Within HSE06, CsTl4Al5Ge5O20 (P-4) is found to have an ε(0) of 11.3.
Within r²SCAN + spin-orbit coupling, electron carriers in Ge3TeSe2 (P3m1) (remark: The undoped crystal's own electrons and holes change the coefficient by 10 μV/K or more up to 10¹⁸ per cm³ at 600 K and up to 10¹⁹ at 900 K, and the second set's often at heavier doping and lower temperature too. Those values hang on the gap, and on giving electrons and holes the same relaxation time. r2SCAN usually makes a gap too narrow. HSE06 gives these bands a gap of 0.55 eV) is found to have a peak thermoelectric power factor per relaxation time at 300 K of 19 ×10¹⁰ W/(m K² s).
Within r²SCAN+rVV10, Sn2Cu2Cl7 (C2/m) is found to have a minimum copper–chlorine bond distance d_min of 2.24 angstrom and a minimum tin–chlorine bond distance d_min of 2.74 angstrom.
Within r²SCAN+rVV10, C12H8AgN3O3S (P-1) is found to have an electron band mass of 8.40 m_e.
SeO2 (Ama2) was studied in HSE12, where its calculated E_gap equals 5.41 eV.
Within r2SCAN, In4PtCa (Cmcm) is found to have a plasma frequency ω_p of 5.08 eV, an rms electron group velocity at E_F of 8.71 ×10⁵ m/s, a ρλ of 17.3 ×10⁻¹⁶ Ω m², a minimum plasma frequency of 4.14 eV, a largest principal value of ω_p of 5.83 eV and a product of resistivity and electron mean free path along the most favourable axis of 13.8 ×10⁻¹⁶ Ω m².
TiAu2 (I4/mmm) (+3.6% shear strain between [100] and [001]) was studied in PBEsol+DMFT, where its largest long-lived d-shell local moment in the paramagnetic state equals 0.384 μB, its maximum short-time (τ = 0) d-shell moment equals 1.681 μB and its mass enhancement m*/m equals 1.436.
Within HSE06 with r²SCAN's spin-orbit shift, a MgI2/ZrSe2 heterobilayer is found to have a calculated bandgap of ZrSe2 of 1.08 eV and a calculated bandgap of MgI2 of 4.25 eV.
Al4RhEuSi2 (P4/mmm) was studied in r²SCAN+U, where its site-averaged Eu spin moment (incl. induced contributions) equals 7.01 μB.
Within r2SCAN, NiSc2P (P2_1/m) is found to have a C46 of 3.8 GPa.
Within HSE06, Cu4InB6Se6 (R-3) (temperature: 300) is found to have a fraction of the scattering of heat-carrying phonons arising from four-phonon (4ph) processes in an HSE06 Boltzmann transport calculation at 300 K of 12.2 % and a Λ at κ_cum/κ_L = 0.5 (HSE06 phonon BTE, 300 K) of 25.8 nm.
K3SeF7 (P4/mbm) was studied in r2SCAN, where its energy above the ground-state hull equals 35 meV atom⁻¹, its cohesive energy of the solid equals 3.48 eV per atom and its theoretical density equals 3.04 g/cm^3.
CsK2PtO2 (Pnnm) was studied in r²SCAN+rVV10, where its valence-band effective DOS at 300 K equals 8.4e+20 per cm³, its VB1–VB2 splitting in the spin channel of the VBM equals 0.00 eV and its energy distance to the opposite-spin VBM equals 0.26 eV.
Within MACE-MPA-0 (machine-learned potential), MoCoP (P-62m) is found to have a V/N of 11.9 A^3/atom.
Within r2SCAN, ordered Mg1.5Zn1.5In4 (Immm) is found to have an ε′(633 nm) of -27 and an ε″(633 nm) of 20.
C14H8Ag2N8 (P-1) was studied in r²SCAN+rVV10, where its minimum carbon–hydrogen bond distance d_min equals 1.08 angstrom, its minimum carbon–nitrogen bond distance d_min equals 1.17 angstrom, its closest C–C contact distance equals 1.38 angstrom and its minimum silver–nitrogen bond distance d_min equals 2.11 angstrom.
Within PBEsol, NiBaF6 (R-3m) (biaxially strained by +4.5% in the (0001) plane) (remark: doubtful) is found to have an electron band mass of 2.22 m_e.
Within r2SCAN, La3SbS6 (Cmc2_1) (remark: signs depend on the cell's orientation) is found to have a nonlinear optical coefficient d33 of -57.2 pm/V, a nonlinear optical coefficient d32 of -25.9 pm/V and a nonlinear optical coefficient d31 of 5.72 pm/V.
Within r2SCAN, SrLa2In9 (P4/mmm) is found to have a width of the hyperbolic frequency range of 0.00 eV and a ⟨ε_2^inter⟩ (800–2500 nm) of 47.
Within PBEsol, MgNaAs (F-43m) is found to have a heat of formation of -0.53 eV per atom.
ReTlOCl4 (C2/m) was studied in r²SCAN+rVV10 shifted to the HSE06 gap, where its index of refraction along b at a wavelength of 589 nm equals 0.79, its n(589 nm) nearly ⊥ bc equals 2.30 and its refractive index n for 589 nm light polarised at 5° to the c axis equals 2.72.
Within r²SCAN+rVV10 with HSE06 band edges, a hexagonal BN(0001)/monoclinic HfO2(10-1) stack is found to have a valence-band offset (BN minus HfO2) of 1.19 eV and a conduction-band offset (BN minus HfO2) of 1.04 eV.
Within r2SCAN, GaAuS2 (R-3m) (evaluated at temperature T = 300 K) is found to have a κ_L of 7.5 W/mK, a lattice thermal conductivity κ_l in the absence of isotopic disorder of 7.6 W/mK, a κ_ph with boundary scattering for 100 nm grains of 4.3 W/mK, a lattice heat diffusivity of 4.1 mm²/s, an isochoric volumetric heat capacity of 1.86 MJ/(m³ K) and a heat-capacity-weighted anharmonic linewidth (% of frequency) of 2.6.
Within mBEEF, baddeleyite-type TiO2 (+1% [010] uniaxial strain) is found to have a hole effective mass m_h* harmonically averaged over directions of 1.065 m_e. As measured, unstrained TiO2 (anatase, I41/amd) has a hole mass of 0.8 m_e (298 K).
Within SCAN+rVV10, Pt7PdGe2 (Cm) is found to have a V/N of 15.6 A^3/atom.
Zn11NiMg (C2/m) was studied in r2SCAN, where its electronic DOS at the Fermi energy equals 0.32 per eV per atom.
Within r²SCAN+rVV10, CuC10O2N2H8S2 (P-1) is found to have an electric field gradient (EFG) V_zz at sulfur nuclei of 18.8 ×10²¹ V/m², an asymmetry parameter of the electric field gradient at S of 0.12, an absolute value of eQV_zz/h at the sulfur nucleus of 31.6 MHz and a max. NQR freq. (S) of 15.8 MHz.
Within HSE06, SnCd2GeP4(1 1 0) (I-4) (top layer CdGeP2, then P, from the bulk band edges) is found to have an E_vac − E_CBM of 4.26 eV.
Within HSE06 + spin-orbit coupling, p-type conduction in defect chalcopyrite Al2CdSe4 is found to have a Seebeck coefficient at 600 K and a carrier concentration of 1e+18 cm⁻³ of 734 μV/K, a Seebeck coefficient at 600 K and a carrier concentration of 1e+19 cm⁻³ of 536 μV/K, a Seebeck coefficient at 600 K and a carrier concentration of 1e+20 cm⁻³ of 340 μV/K and a Seebeck coefficient at 600 K and a carrier concentration of 1e+21 cm⁻³ of 160 μV/K.
Within r2SCAN, ZnLiSb (F-43m) is found to have a r2SCAN-calculated gap in the absence of spin-orbit effects of 1.23 eV.
Within r2SCAN, Ta2V2GeSi (P4mm) is found to have a length of lattice vector a of 3.559 angstrom, a unit-cell parameter c of 7.025 angstrom, a theoretical density of 10.53 g/cm^3 and an average distance from each atom to its closest neighbor of 2.555 angstrom.
SrZn2Br6 (C2/c) was studied in HSE06, where its calculated E_gap equals 4.71 eV.